Formula	Space group	Method	Result
Heusler MnFe2Al	Fm-3m	DFT-PBE	volume of the conventional unit cell (16 atoms) 183.8 Å³
Al2B6N5P3	#156	DFT-PBEsol	conventional cell volume (Z = 1) 148.0 Å³
Sr2YbNbO6	P21/c	DFT-PBEsol	volume of the unit cell 272.8 Å³; number of formula units Z 2; volume per atom 13.64 Å³
Ni6Au2Sn4BiSb	P1	DFT-HSE06	conventional cell volume (Z = 1) 244.9 Å³
SrNi2B2	#63	DFT-r2SCAN	volume of the unit cell 300.0 Å³; number of formula units Z 4
WZrS2Te2	#187	r2SCAN+rVV10	unit cell volume 135.9 Å³; number of atoms in the cell 6; volume per atom 22.64 Å³
Mg2BeHgZn2Te6	#5	PET-OMAD-S (machine-learned potential)	cell volume V 708.9 Å³; number of formula units Z 2
InTaAs2Cl2	#6	PBE+D3(BJ)	unit cell volume (6 atoms) 153.7 Å³
CrSeCl	Pmma	r2SCAN+rVV10	volume of the conventional unit cell 126.7 Å³; number of atoms in the cell 6
In2Al2N3P	#8	PET-MAD-S 1.6 (machine-learned potential)	volume of the conventional unit cell (Z = 2) 240.8 Å³
ordered Sn0.25Si0.75	#156	GFN1-xTB (tight binding)	cell volume (4 atoms) 96.48 Å³
MoRu2Al	#123	DFT-r2SCAN	volume of the unit cell 55.73 Å³; number of atoms in the cell 4
HgZnAs	#216	PET-OMat-S (machine-learned potential)	unit cell volume (Z = 4) 279.9 Å³
SrGe2Sb2	#12	SevenNet-0 (machine-learned potential)	unit cell volume (10 atoms) 294.5 Å³
LiHgSnSb2	#115	WC	unit cell volume 149.5 Å³; number of formula units Z 1
MoTi2SSe5	#156	r2SCAN+rVV10	volume of the conventional unit cell (Z = 1) 188.7 Å³
Cr	Im-3m	PET-MAD-S 1.6 (machine-learned potential)	unit cell volume 22.89 Å³; number of atoms in the cell 2
CoRu	#164	PET-OMat-S (machine-learned potential)	cell volume V 150.6 Å³; number of formula units Z 6
LiIr3	Imm2	DFT-r2SCAN	unit cell volume (Z = 2) 108.7 Å³
Au4Co3	#139	DFT-PBEsol	cell volume 200.7 Å³; number of formula units Z 2; volume per atom 14.33 Å³
CdSO4	I-4	DFT-PBEsol	cell volume V (12 atoms) 213.1 Å³
MgZnCuInS4	#82	DFT (LDA)	cell volume (16 atoms) 322.0 Å³; volume per atom 20.13 Å³
SnSb2Te4	#119	DFT-PBEsol	cell volume V 455.9 Å³; number of formula units Z 2; volume per atom 32.57 Å³
4H-SiC	-	revPBE	volume of the conventional unit cell (Z = 4) 85.43 Å³
ZnBr2	R-3m	r2SCAN+rVV10	cell volume (hexagonal axes, Z = 3) 224.6 Å³
Sc2Ti2O7	#227	MACE-MPA-0 (machine-learned potential)	volume of the unit cell 959.3 Å³; number of atoms in the cell 88; volume per atom 10.90 Å³
face-centered cubic Au	-	DFT-PBE	conventional cell volume (4 atoms) 71.71 Å³
InGaSb2O8	#2	r2SCAN+D3(BJ)	unit cell volume 137.2 Å³; number of formula units Z 1
CoS	F-43m	AM05	unit cell volume 116.8 Å³; number of atoms in the cell 8; volume per atom 14.60 Å³
CaPt3O6	Cmmm	DFT-r2SCAN	volume of the conventional unit cell (20 atoms) 237.6 Å³
Bi7FeGa16S32	#79	DFT-r2SCAN	conventional cell volume 2745 Å³; number of formula units Z 2
Ba4Bi2I	#122	DFT-r2SCAN	unit cell volume (Z = 4) 1218 Å³